Calculated properties

With r²SCAN, we obtain for FeCo$_{6}$Al$_{5}$ (Cmmm) a vibrational entropy (50 K) of 6 J/(mol K), a vibrational entropy (100 K) of 47 J/(mol K), a vibrational entropy (200 K) of 163 J/(mol K), a vibrational entropy (298 K) of 259 J/(mol K), a vibrational entropy (600 K) of 452 J/(mol K) and a vibrational entropy (1000 K) of 602 J/(mol K).
With r²SCAN, we obtain for alpha-P$_{3}$N$_{5}$ (C2/c) a vibrational entropy (50 K) of 4.0 J/(mol K), a vibrational entropy (100 K) of 16.8 J/(mol K), a vibrational entropy (200 K) of 52.8 J/(mol K), a vibrational entropy (298 K) of 89.6 J/(mol K), a vibrational entropy (600 K) of 183.2 J/(mol K) and a vibrational entropy (1000 K) of 271.2 J/(mol K).
With r2SCAN+rVV10, we obtain for LaScSe$_{3}$ (Pnma) a vibrational entropy (50 K) of 21.5 J/(mol K), a vibrational entropy (100 K) of 68.0 J/(mol K), a vibrational entropy (200 K) of 139.0 J/(mol K), a vibrational entropy (298 K) of 185.5 J/(mol K), a vibrational entropy (600 K) of 270.5 J/(mol K) and a vibrational entropy (1000 K) of 334.0 J/(mol K).
With r2SCAN+U, we obtain for perovskite CeScO$_{3}$ a vibrational entropy (50 K) of 7.5 J/(mol K), a vibrational entropy (100 K) of 27.5 J/(mol K), a vibrational entropy (200 K) of 71.5 J/(mol K), a vibrational entropy (298 K) of 108.5 J/(mol K), a vibrational entropy (600 K) of 186.0 J/(mol K) and a vibrational entropy (1000 K) of 247.5 J/(mol K).
Calculations on RbZrS$_{2}$F (P2$_{1}$/m) with r2SCAN+rVV10 yield a vibrational entropy (50 K) of 21.5 J/(mol K), a vibrational entropy (100 K) of 58.5 J/(mol K), a vibrational entropy (200 K) of 120.0 J/(mol K), a vibrational entropy (298 K) of 163.0 J/(mol K), a vibrational entropy (600 K) of 246.0 J/(mol K) and a vibrational entropy (1000 K) of 308.5 J/(mol K).
Calculations on PrLuO3 (Pnma) with r²SCAN yield a vibrational entropy (50 K) of 11.5 J/(mol K), a vibrational entropy (100 K) of 37.0 J/(mol K), a vibrational entropy (200 K) of 85.0 J/(mol K), a vibrational entropy (298 K) of 123.5 J/(mol K), a vibrational entropy (600 K) of 202.0 J/(mol K) and a vibrational entropy (1000 K) of 263.5 J/(mol K).
With r²SCAN, we obtain for ThCu$_{2}$P$_{2}$ (P$\bar{3}$m1) a vibrational entropy (50 K) of 17.5 J/(mol K), a vibrational entropy (100 K) of 55.5 J/(mol K), a vibrational entropy (200 K) of 119.0 J/(mol K), a vibrational entropy (298 K) of 163.5 J/(mol K), a vibrational entropy (600 K) of 247.0 J/(mol K) and a vibrational entropy (1000 K) of 310.0 J/(mol K).
With r²SCAN, we obtain for bütschliite K$_{2}$Ca(CO$_{3}$)$_{2}$ a vibrational entropy (50 K) of 20 J/(mol K), a vibrational entropy (100 K) of 73 J/(mol K), a vibrational entropy (200 K) of 166 J/(mol K), a vibrational entropy (298 K) of 235 J/(mol K), a vibrational entropy (600 K) of 383 J/(mol K) and a vibrational entropy (1000 K) of 508 J/(mol K).
Calculations on CaFeTi(PO$_{4}$)$_{3}$ (R3c) with r2SCAN+U yield a vibrational entropy (50 K) of 18 J/(mol K), a vibrational entropy (100 K) of 72 J/(mol K), a vibrational entropy (200 K) of 193 J/(mol K), a vibrational entropy (298 K) of 297 J/(mol K), a vibrational entropy (600 K) of 538 J/(mol K) and a vibrational entropy (1000 K) of 747 J/(mol K).
With r²SCAN, we obtain for AgMg$_{2}$WO$_{6}$ (P1) a vibrational entropy (50 K) of 13 J/(mol K), a vibrational entropy (100 K) of 47 J/(mol K), a vibrational entropy (200 K) of 126 J/(mol K), a vibrational entropy (298 K) of 195 J/(mol K), a vibrational entropy (600 K) of 345 J/(mol K) and a vibrational entropy (1000 K) of 466 J/(mol K).
Calculations on YAgCr$_{2}$O$_{8}$ (I$\bar{4}$) with r²SCAN yield a vibrational entropy (50 K) of 20 J/(mol K), a vibrational entropy (100 K) of 71 J/(mol K), a vibrational entropy (200 K) of 172 J/(mol K), a vibrational entropy (298 K) of 253 J/(mol K), a vibrational entropy (600 K) of 427 J/(mol K) and a vibrational entropy (1000 K) of 571 J/(mol K).
Calculations on SrZnOS (Cmc2$_{1}$) with r²SCAN yield a vibrational entropy (50 K) of 10.8 J/(mol K), a vibrational entropy (100 K) of 36.0 J/(mol K), a vibrational entropy (200 K) of 81.2 J/(mol K), a vibrational entropy (298 K) of 114.4 J/(mol K), a vibrational entropy (600 K) of 179.6 J/(mol K) and a vibrational entropy (1000 K) of 229.6 J/(mol K).